DFT results

Formula & Space group & System & Theory & Remark & Result \\
\hline
chalcopyrite In₀.₅Ga₀.₅P & I4̄2d & at T = 300 K & r2SCAN & - & 50% thermal conductivity accumulation frequency 54 cm^-1; 90% thermal conductivity accumulation frequency 98 cm^-1 \\
cubic LiMgPtSn & F4̄3m & - & r2SCAN & - & interband ε2 at 0.5 eV 31; interband ε2 at 0.75 eV 11; interband ε2 at 1 eV 4.0; interband ε2 at 1.25 eV 2.2; interband ε2 at 1.5 eV 1.6; interband ε2 at 2 eV 0.95 \\
monoclinic Ga₂Mg₈Ni & C2/m & - & r2SCAN & - & orbital-resolved DOS at EF for Ni 3d (eV⁻¹ per Ni atom) 0.31; orbital-resolved DOS at EF for Ga 4s (eV⁻¹ per Ga atom) 0.045; orbital-resolved DOS at EF for Ga 4p (eV⁻¹ per Ga atom) 0.60 \\
Ca2P2S6 & C2/m & - & HSE06 & - & computed 1L band gap 3.75 eV \\
orthorhombic AuGeLa₂ & Amm2 & - & HSE06 & - & lowest zone-center optical phonon frequency (negative if imaginary) 72.98 cm^-1 \\
In₂Te₅(I) & - & - & r2SCAN+rVV10 & - & percent change in lattice parameter a per 1% change in volume 0.17; percentage b-axis strain at 1% volumetric strain 0.37; linear strain along c (%) per 1% increase in volume 0.46 \\
RuO₂/6H-SiC(0001̄) Schottky junction & - & - & r2SCAN with HSE06 band edges & this method failed its lab check & electron barrier height 1.90 eV; hole barrier height 1.01 eV \\
cubic NdTe(100) grown on cubic ScPd₃(100) & - & - & r2SCAN+rVV10 & - & interface separation energy 2.35 J m⁻²; shortest distance across the interface 2.58 Å; interfacial contact potential -1.47 eV \\
Na5ErMo4O16 & I41/a & - & r2SCAN & - & average vibrational frequency of the sodium atoms 187 cm^-1; average vibrational frequency of the erbium atoms 128 cm^-1; average vibrational frequency of the molybdenum atoms 290 cm^-1; average vibrational frequency of the oxygen atoms 439 cm^-1 \\
monoclinic In₂Mg₃Sc₃ & Pm & - & r2SCAN & - & unscreened plasma energy of the conduction electrons 2.87 eV; minimum unscreened plasma energy over polarizations 2.57 eV; energy of the lowest plasmon mode 12.36 eV; Q_LSP (−ε′/ε″) at 633 nm 0.14; solar absorptance of an opaque sample 43 %; daylight transmittance of a 10 nm film 25 % \\
tetragonal BiCl₆Tl₃ (110) & P4₂/m & outermost layer a half-occupied layer of Tl, subsurface Cl, from the bulk band edges & r2SCAN+rVV10 & - & surface electron affinity (EA) 3.14 eV \\
cubic O₃Te & Fd3̄m & - & derived from G0W0 from HSE06 & - & G₀W₀ quasiparticle gap opening relative to HSE06 1.32 eV \\
cubic La₃Sb & Pm3̄m & - & r2SCAN+rVV10 & - & interband ε2 at 0.5 eV 83; interband ε2 at 0.75 eV 63; interband ε2 at 1 eV 51; interband ε2 at 1.25 eV 31; interband ε2 at 1.5 eV 18; interband ε2 at 2 eV 14 \\
tetragonal AgGaS₂(110) grown on tetragonal AgAlS₂(110), lattice match 2 & - & - & r2SCAN+rVV10 & - & interface separation energy 1.30 J m⁻²; shortest distance across the interface 2.25 Å; interface dipole barrier -0.0622 eV \\
triclinic Gd₃La₅O₁₂ & P1 & - & r2SCAN & - & saturation magnetisation μ_0M_s 0.23 T \\
ScIn3S6 & R3 & - & r2SCAN & signs depend on the cell's orientation & piezoelectric coefficient e11 -0.10 C m⁻²; piezoelectric coefficient e14 0.10 C m⁻²; piezoelectric coefficient e15 0.05 C m⁻²; piezoelectric coefficient e22 0.02 C m⁻²; piezoelectric coefficient e31 0.14 C m⁻²; piezoelectric coefficient e33 -0.05 C m⁻² \\